Calculated properties

Calculations on Ti$_4$RhIr$_3$ in I4/mmm with r2SCAN yield a free-carrier plasma energy without interband screening of 5.30 eV, a minimum unscreened plasma energy over polarizations of 4.74 eV, a lowest bulk plasmon energy of 13.23 eV, a solar absorptance at zero transmittance of 42 %, a light transmittance τ$_v$ of a 10 nm layer of 15 % and a width of the hyperbolic region of 0.00 eV.

With r2SCAN, we obtain for Li$_2$ZnSn$_2$ in I4$_1$/amd a free-carrier plasma energy without interband screening of 1.96 eV, a minimum unscreened plasma energy over polarizations of 1.89 eV, a lowest bulk plasmon energy of 12.92 eV, a solar absorptance at zero transmittance of 48 %, a light transmittance τ$_v$ of a 10 nm layer of 18 % and a width of the hyperbolic region of 0.00 eV.

Calculations on Cu$_2$TeBr in P4mm with r²SCAN+rVV10 yield a free-carrier plasma energy without interband screening of 3.65 eV, a minimum unscreened plasma energy over polarizations of 0.45 eV, a lowest bulk plasmon energy of 16.48 eV, a solar absorptance at zero transmittance of 62 %, a light transmittance τ$_v$ of a 10 nm layer of 80 % and a width of the hyperbolic region of 1.12 eV.

With r2SCAN, we obtain for La6CoNiSn2 in I4/mmm a free-carrier plasma energy without interband screening of 2.27 eV, a minimum unscreened plasma energy over polarizations of 2.04 eV, a lowest bulk plasmon energy of 11.50 eV, a solar absorptance at zero transmittance of 46 %, a light transmittance τ$_v$ of a 10 nm layer of 26 % and a width of the hyperbolic region of 0.00 eV.

Calculations on Zr$_2$CuGeSi$_3$ in Cmcm with r2SCAN yield a free-carrier plasma energy without interband screening of 3.48 eV, a minimum unscreened plasma energy over polarizations of 2.17 eV, a lowest bulk plasmon energy of 18.03 eV, a solar absorptance at zero transmittance of 44 %, a light transmittance τ$_v$ of a 10 nm layer of 18 % and a width of the hyperbolic region of 0.00 eV.

With r2SCAN, we obtain for BaLaRh$_2$In$_4$ in Amm2 a free-carrier plasma energy without interband screening of 3.42 eV, a minimum unscreened plasma energy over polarizations of 3.20 eV, a lowest bulk plasmon energy of 11.41 eV, a solar absorptance at zero transmittance of 46 %, a light transmittance τ$_v$ of a 10 nm layer of 24 % and a width of the hyperbolic region of 0.00 eV.

Calculations on Sc$_3$RhZn$_8$ in R3m with r2SCAN yield a free-carrier plasma energy without interband screening of 2.56 eV, a minimum unscreened plasma energy over polarizations of 1.67 eV, a lowest bulk plasmon energy of 13.63 eV, a −ε′/ε″ (633 nm) of 0.14, a solar absorptance at zero transmittance of 42 % and a light transmittance τ$_v$ of a 10 nm layer of 26 %.

Calculations on VCuZn in Cmme with r2SCAN yield a free-carrier plasma energy without interband screening of 5.90 eV, a minimum unscreened plasma energy over polarizations of 4.34 eV, a lowest bulk plasmon energy of 13.09 eV, a −ε′/ε″ (633 nm) of 0.09, a solar absorptance at zero transmittance of 33 % and a light transmittance τ$_v$ of a 10 nm layer of 18 %.

Calculations on Ti$_3$Nb$_3$Au$_2$ in R32 with r2SCAN yield a free-carrier plasma energy without interband screening of 2.40 eV, a lowest bulk plasmon energy of 14.54 eV, a −ε′/ε″ (633 nm) of 0.42, a solar absorptance at zero transmittance of 33 %, a light transmittance τ$_v$ of a 10 nm layer of 17 % and a width of the hyperbolic region of 0.00 eV.

Calculations on Zr$_3$RhPt$_2$Zn$_2$Al in Amm2 with r2SCAN yield a free-carrier plasma energy without interband screening of 3.58 eV, a minimum unscreened plasma energy over polarizations of 2.84 eV, a lowest bulk plasmon energy of 15.26 eV, a solar absorptance at zero transmittance of 44 %, a light transmittance τ$_v$ of a 10 nm layer of 19 % and a width of the hyperbolic region of 0.00 eV.

With r2SCAN, we obtain for TaZn2 in P63/mmc a free-carrier plasma energy without interband screening of 2.71 eV, a minimum unscreened plasma energy over polarizations of 2.51 eV, a lowest bulk plasmon energy of 17.75 eV, a −ε′/ε″ (633 nm) of 0.21, a solar absorptance at zero transmittance of 42 % and a light transmittance τ$_v$ of a 10 nm layer of 27 %.

With r2SCAN, we obtain for Pt$_2$CrAl in P4/mmm a free-carrier plasma energy without interband screening of 1.75 eV, a lowest bulk plasmon energy of 16.07 eV, a −ε′/ε″ (633 nm) of 0.01, a solar absorptance at zero transmittance of 40 %, a light transmittance τ$_v$ of a 10 nm layer of 16 % and a width of the hyperbolic region of 0.00 eV.

Calculations on CaPb$_3$ in Pm$\bar{3}$m with r2SCAN yield a free-carrier plasma energy without interband screening of 4.62 eV, a lowest bulk plasmon energy of 12.44 eV, a −ε′/ε″ (633 nm) of 1.9, a solar absorptance at zero transmittance of 18 %, a light transmittance τ$_v$ of a 10 nm layer of 23 % and a mean imaginary dielectric constant ε₂ due to interband transitions at wavelengths of 800 to 2500 nm of 90.

With r2SCAN, we obtain for LiErSn in P6$_3$mc a free-carrier plasma energy without interband screening of 1.96 eV, a minimum unscreened plasma energy over polarizations of 1.76 eV, a lowest bulk plasmon energy of 13.50 eV, a solar absorptance at zero transmittance of 53 %, a light transmittance τ$_v$ of a 10 nm layer of 27 % and a width of the hyperbolic region of 0.00 eV.

With r2SCAN, we obtain for Sc$_3$Cu$_2$Ga$_7$ in R$\bar{3}$m a free-carrier plasma energy without interband screening of 3.99 eV, a minimum unscreened plasma energy over polarizations of 3.73 eV, a lowest bulk plasmon energy of 14.76 eV, a solar absorptance at zero transmittance of 41 %, a light transmittance τ$_v$ of a 10 nm layer of 14 % and a width of the hyperbolic region of 0.00 eV.

Calculations on La$_2$Rh$_4$Ge$_3$P in P$\bar{4}$m2 with r2SCAN yield a free-carrier plasma energy without interband screening of 3.74 eV, a minimum unscreened plasma energy over polarizations of 2.75 eV, a lowest bulk plasmon energy of 16.11 eV, a −ε′/ε″ (633 nm) of 0.01, a solar absorptance at zero transmittance of 45 % and a light transmittance τ$_v$ of a 10 nm layer of 34 %.

With r2SCAN, we obtain for Sc$_3$NiPt$_2$ in P$\bar{3}$m1 a free-carrier plasma energy without interband screening of 5.52 eV, a minimum unscreened plasma energy over polarizations of 5.46 eV, a lowest bulk plasmon energy of 12.52 eV, a −ε′/ε″ (633 nm) of 0.63, a solar absorptance at zero transmittance of 37 % and a light transmittance τ$_v$ of a 10 nm layer of 53 %.

Calculations on Nb$_2$ZnAl$_3$ in P6$_3$/mmc with r2SCAN yield a free-carrier plasma energy without interband screening of 3.72 eV, a minimum unscreened plasma energy over polarizations of 3.50 eV, a lowest bulk plasmon energy of 17.31 eV, a solar absorptance at zero transmittance of 45 %, a light transmittance τ$_v$ of a 10 nm layer of 21 % and a width of the hyperbolic region of 0.00 eV.

Calculations on CaPt$_2$Si$_4$ in Pnma with r2SCAN yield a free-carrier plasma energy without interband screening of 1.95 eV, a minimum unscreened plasma energy over polarizations of 1.65 eV, a lowest bulk plasmon energy of 18.77 eV, a solar absorptance at zero transmittance of 50 %, a light transmittance τ$_v$ of a 10 nm layer of 21 % and a width of the hyperbolic region of 0.00 eV.

Calculations on La$_3$NiPd$_2$Sn$_3$ in P$\bar{6}$2m with r2SCAN yield a free-carrier plasma energy without interband screening of 2.00 eV, a minimum unscreened plasma energy over polarizations of 1.56 eV, a lowest bulk plasmon energy of 13.06 eV, a solar absorptance at zero transmittance of 46 %, a light transmittance τ$_v$ of a 10 nm layer of 24 % and a width of the hyperbolic region of 0.00 eV.

With r2SCAN, we obtain for V$_4$Mo$_4$Cr in I4/mmm a free-carrier plasma energy without interband screening of 6.12 eV, a minimum unscreened plasma energy over polarizations of 5.62 eV, a lowest bulk plasmon energy of 11.11 eV, a −ε′/ε″ (633 nm) of 0.01, a solar absorptance at zero transmittance of 34 % and a light transmittance τ$_v$ of a 10 nm layer of 14 %.

Calculations on YAg$_5$ in C2/m with r2SCAN yield a free-carrier plasma energy without interband screening of 5.37 eV, a minimum unscreened plasma energy over polarizations of 4.81 eV, a lowest bulk plasmon energy of 9.13 eV, a −ε′/ε″ (633 nm) of 0.78, a solar absorptance at zero transmittance of 33 % and a light transmittance τ$_v$ of a 10 nm layer of 43 %.

With r2SCAN, we obtain for ScGa6Al2 in P21/c a free-carrier plasma energy without interband screening of 5.01 eV, a minimum unscreened plasma energy over polarizations of 4.35 eV, a lowest bulk plasmon energy of 14.33 eV, a −ε′/ε″ (633 nm) of 0.67, a solar absorptance at zero transmittance of 24 % and a light transmittance τ$_v$ of a 10 nm layer of 12 %.

With r2SCAN, we obtain for La5Pd2Au5 in C2/m a free-carrier plasma energy without interband screening of 3.05 eV, a minimum unscreened plasma energy over polarizations of 2.34 eV, a lowest bulk plasmon energy of 11.57 eV, a −ε′/ε″ (633 nm) of 0.55, a solar absorptance at zero transmittance of 41 % and a light transmittance τ$_v$ of a 10 nm layer of 43 %.